Computed values

- RhZrHf<sub>2</sub> [P4/mmm]: PET-OMat-S (machine-learned potential) ΔH<sub>f</sub> -0.45 eV/atom
- CdAg<sub>2</sub>SiTeSe<sub>3</sub> [Cm], selenium vacancy, 2a position with (x, y, z) = (0.85, 0, 0.7): r2SCAN+rVV10 with HSE06 band edges acceptor ionization energy (0/−) 1.02 eV, E<sub>c</sub> − ε(0/−) 0.19 eV
- Pb<sub>2</sub>Te<sub>3</sub> [C2/c]: r2SCAN+rVV10 mean on-site force constant Φ<sub>ii</sub> of Pb 42 N/m, mean on-site force constant Φ<sub>ii</sub> of Te 63 N/m
- Ba<sub>2</sub>Sb<sub>2</sub>O<sub>7</sub> [Imma], (121)-oriented surface: DFT (r2SCAN) (remark: may be polar) surface formation energy 1.23 J m⁻²
- B<sub>4</sub>PAsSb<sub>2</sub> [R3m], uniaxial [11-20] strain of -1%: hybrid DFT (HSE06) (remark: without LO-TO splitting) highest phonon wavenumber at q = 0 (without LO–TO splitting) 782 1/cm
- Al<sub>3</sub>Ba<sub>3</sub>N<sub>5</sub> [P-1]: r2SCAN+rVV10 bulk modulus B<sub>0</sub> 105 GPa
- Cs3BiSe3 [P213]: r2SCAN+rVV10 elastic tensor component C<sub>11</sub> 22.1 GPa, elastic tensor component C<sub>12</sub> 7.3 GPa, elastic tensor component C<sub>44</sub> 5.1 GPa
- Pd<sub>2</sub>BaF<sub>11</sub> [I4/mcm]: DFT (r2SCAN) average atomic basin volume of barium from Bader analysis 24.7 Å3, average atomic basin volume of palladium from Bader analysis 10.0 Å3, average atomic basin volume of fluorine from Bader analysis 15.0 Å3
- Sc3Ni4Si4 [Immm]: DFT (r2SCAN) average atomic basin volume of scandium from Bader analysis 10.3 Å3, average atomic basin volume of nickel from Bader analysis 13.9 Å3, average atomic basin volume of silicon from Bader analysis 17.1 Å3
- Ca<sub>2</sub>K<sub>2</sub>Ge<sub>2</sub>O<sub>7</sub> [P-31m]: r2SCAN shifted to the HSE06 gap lowest photon energy with direct absorption coefficient α<sub>dir</sub> ≥ 1 μm⁻¹ 5.72 eV, calculated energy difference ΔE (absorption onset minus band gap) 0.09 eV, lowest photon energy with direct absorption coefficient α<sub>dir</sub> ≥ 10 μm⁻¹ 6.37 eV, 589 nm absorption coefficient due to k-conserving transitions 0.00 per μm, ideal PCE at 0.5 μm absorber thickness (direct transitions only) 0.0 %
- InKSb [C2/m]: r2SCAN+rVV10 shifted to the HSE06 gap long-wavelength refractive index 3.24, high-frequency dielectric constant ε<sub>∞</sub> 10.5, real part of the complex refractive index at 589 nm 3.98, birefringence Δn at long wavelengths 0.540, birefringence at 589 nm 1.116, lowest photon energy with direct absorption coefficient α<sub>dir</sub> ≥ 1 μm⁻¹ 0.89 eV
- Zn<sub>4</sub>RuTi<sub>5</sub> [P4/mmm], 99Ru Mössbauer spectroscopy: DFT (r2SCAN) chemical isomer shift of Ru relative to ruthenium metal 0.09 mm/s, Ru Mössbauer quadrupole coupling constant e²qQ -0.10 mm/s, electric field gradient V<sub>zz</sub> at Ru -1.32 ×10²¹ V/m², η of the EFG at Ru 0.00